## Cd4STe3 [Pmm2], Sb substituting for Te (site 2 of 2), 1 in 12
DFT (r2SCAN) results
remark: doubtful
ΔE_sub: 1.77 eV

## Mg₂CdZn₂S₅ [I-4m2, no. 119]
DFT-LDA results
remark: doubtful: it includes the strain energy of another functional's geometry
enthalpy of formation: -1.07 eV/atom

## Li₂Ag₂ZnF₆ [C2/m, no. 12]
DFT (r2SCAN) results
electron occupation of the 4d subshell per silver atom: 9.9
occupied Ag 4d band center relative to the valence band maximum: -1.05 eV
electron occupation of the 3d subshell per zinc atom: 10
occupied Zn 3d band center relative to the valence band maximum: -3.83 eV
electron occupation of the 2p subshell per fluorine atom: 5.8
occupied F 2p band center relative to the valence band maximum: -3.45 eV

## La3Ni2In3 [C2/m], (001) surface, ending in half a plane of In over La
DFT (r2SCAN) results
E_vac − EF: 2.99 eV

## monoclinic indium vanadate [C2/m, no. 12]
DFT (r2SCAN) results
static dielectric constant ε0: 9.6

## tetragonal TaO₂(100)/cubic BAs(110)
r²SCAN+rVV10 results
shortest interatomic distance across the interface: 1.40 Å
interfacial dipole energy: 0.440 eV

## VS₂ (vanadium disulfide) [P6₃/mmc, no. 194]
r²SCAN+rVV10 results
theoretical bandgap energy: 0.00 eV

## MnPS3 [C2/m]
r²SCAN+rVV10 results
exfoliation energy: 16.2 meV/Å²
E_exfoliation: 51 meV per atom
single-layer ionisation potential: 6.20 eV
electron affinity of an isolated layer: 4.13 eV
monolayer thickness excluding van der Waals radii: 3.24 Å

## U₈VMo₂Tc [Imm2, no. 44]
r²SCAN+rVV10 results
theoretical bandgap energy: 0.00 eV

## KLu(CO₃)₂ [C2/c, no. 15]
DFT (r2SCAN) results
electron occupation of the 3p subshell per potassium atom: 6.0
occupied K 3p band center relative to the valence band maximum: -11.42 eV
electron occupation of the 5d subshell per lutetium atom: 1.2
occupied Lu 5d band center relative to the valence band maximum: -4.28 eV
electron occupation of the 4f subshell per lutetium atom: 14
occupied Lu 4f band center relative to the valence band maximum: -2.24 eV

## Ca₂VO₃ [Immm, no. 71]
r²SCAN+U shifted to the HSE06 gap results
zero-frequency electronic refractive index: 2.01
ion-clamped dielectric constant: 4.03
index of refraction n for 589 nm light: 2.06
zero-frequency electronic birefringence Δn(0): 0.015
birefringence at 589 nm: 0.018
Abbe number (νd): 23

## Sc₂CrGa₃ [P6₃/mmc, no. 194]
DFT (r2SCAN) results
magnetisation μ0M: 0.35 T
spin polarization of the density of states at the Fermi level: -50 %

## LaMn2B6 [Immm]
DFT (r2SCAN) results
avg. Bader charge (La): 1.49 e
avg. Bader charge (Mn): 0.80 e
avg. Bader charge (B): -0.51 e

## Rb₂NaInI₄ [P2/m, no. 10], Br substituting for I (Br_I) (next to 2 In, 1 Na and 3 Rb), substitution level 1/16
hybrid DFT (HSE06) results
a-axis lattice constant: 8.692 Å
b-axis lattice constant: 4.995 Å
cell length c: 8.739 Å
mean distance between the dopant and its 6 nearest neighbours: 3.422 Å
volume change per atom: -1.060 %

## Gd₂IrPb [P4/mmm, no. 123]
DFT (r2SCAN) results
electron occupation of the 6s subshell per lead atom: 1.6
centroid of the occupied Pb 6s PDOS (EF = 0): -8.71 eV
electron occupation of the 6p subshell per lead atom: 2.7
centroid of the occupied Pb 6p PDOS (EF = 0): -2.20 eV

## Sc₅MgAg₄ [P4/mmm, no. 123]
DFT (r2SCAN) results
optical reflectivity R at 450 nm: 40 %
optical reflectivity R at 550 nm: 41 %
optical reflectivity R at 633 nm: 49 %
optical reflectivity R at 650 nm: 51 %

## α-Zr [P63/mmc], (20-21) surface
DFT (r2SCAN) results
γ_surf: 1.79 J m-2
experiment: Zr (α (hcp), P63/mmc): mean surface energy = 1.9 J/m²

## Sr₂MnO₃Cl [P4/nmm, no. 129]
r²SCAN+U results
K0: 68 GPa

## C₆H₁₀Cl₄N₄Pt [P-1, no. 2]
HSE06+D3 results
theoretical bandgap energy: 3.87 eV

## YMg₂Ge₂ [I4/mmm, no. 139]
DFT (r2SCAN) results
shear modulus μ: 25.0 GPa
elastic modulus: 66.7 GPa
ν: 0.34
density: 4.49 g/cm^3
bulk modulus: 67.5 GPa
universal elastic anisotropy (AU): 1.7

## Hf₁₈.₉Al₁₃.₉Ti₂.₉O₆₄.₃ glass
r²SCAN with HSE06's shift results
remark: a learned potential made the glass
theoretical Tauc-plot optical bandgap: 4.113 eV
real part of the refractive index at 633 nm: 1.991

## Ca4S3Se [P4/mmm], at 0.5 GPa
DFT (r2SCAN) results
mean atomic volume: 23.7 Å³ per atom

## cubic SiC₂N₄(111) (distorted by relaxation)/hexagonal Co(10-10)
r²SCAN+rVV10 results
remark: this method missed its lab check
bulk high-frequency dielectric constant of the film material along the film normal: 2.49

## YNiGe₂ [Cmcm, no. 63]
DFT (r2SCAN) results
ε″ (interband, 3 eV): 13
ε″ (interband, 5 eV): 11